formula & space group & method & result \\
\hline
Y$_{6}$RhTe$_{2}$ & Pnma, orthorhombic & r2SCAN+rVV10 & energy above the hull (EAH) 4 meV per atom; cohesion energy 5.04 eV per atom; Fermi-level density of states 0.53 per eV per atom; bare electronic specific heat coefficient γ 11.34 mJ/(mol K²); crystallographic density D$_{x}$ 5.91 g/cc; formation energy with SOC -0.937 eV per atom \\
Y$_{4}$Mg$_{3}$Ru & P4/mmm, tetragonal & r2SCAN meta-GGA & energy above the hull (EAH) 21 meV per atom; cohesion energy 3.67 eV per atom; Fermi-level density of states 0.72 per eV per atom; bare electronic specific heat coefficient γ 13.60 mJ/(mol K²); crystallographic density D$_{x}$ 4.28 g/cc \\
Cr2IrN & R3m & r2SCAN meta-GGA & energy above the hull (EAH) 110 meV per atom; cohesion energy 5.17 eV per atom; Fermi-level density of states 0.45 per eV per atom; bare electronic specific heat coefficient γ 4.28 mJ/(mol K²); crystallographic density D$_{x}$ 11.57 g/cc; formation energy with SOC -0.447 eV per atom \\
Ti$_{6}$TaCo$_{5}$ & Immm, orthorhombic & r2SCAN meta-GGA & energy above the hull (EAH) 86 meV per atom; cohesion energy 5.23 eV per atom; Fermi-level density of states 0.56 per eV per atom; bare electronic specific heat coefficient γ 16.0 mJ/(mol K²); crystallographic density D$_{x}$ 7.57 g/cc; formation energy with SOC -0.256 eV per atom \\
Y$_{2}$NiB$_{4}$O$_{10}$ & P2$_{1}$/c, monoclinic & r2SCAN+U & C$_{V}$,m at 50 K 15 J/(mol K); C$_{V}$,m at 100 K 68 J/(mol K); C$_{V}$,m at 200 K 172 J/(mol K); C$_{V}$,m at 298 K 248 J/(mol K); C$_{V}$,m at 600 K 357 J/(mol K); C$_{V}$,m at 1000 K 398 J/(mol K) \\
Ba$_{2}$Cu$_{3}$O$_{4}$F$_{2}$ & I4/mmm, tetragonal & r2SCAN meta-GGA & C$_{V}$,m at 50 K 66 J/(mol K); C$_{V}$,m at 100 K 140 J/(mol K); C$_{V}$,m at 200 K 208 J/(mol K); C$_{V}$,m at 298 K 236 J/(mol K); C$_{V}$,m at 600 K 263 J/(mol K); C$_{V}$,m at 1000 K 271 J/(mol K) \\
Ca$_{2}$La$_{3}$Ru & Immm, orthorhombic & r2SCAN meta-GGA & energy above the hull (EAH) 46 meV per atom; cohesion energy 3.84 eV per atom; Fermi-level density of states 1.18 per eV per atom; bare electronic specific heat coefficient γ 16.74 mJ/(mol K²); crystallographic density D$_{x}$ 4.34 g/cc \\
TiPt$_{6}$Zn$_{5}$ & C2/m, monoclinic & r2SCAN meta-GGA & energy above the hull (EAH) 3 meV per atom; cohesion energy 4.56 eV per atom; Fermi-level density of states 0.24 per eV per atom; bare electronic specific heat coefficient γ 6.8 mJ/(mol K²); crystallographic density D$_{x}$ 14.88 g/cc; formation energy with SOC -0.692 eV per atom \\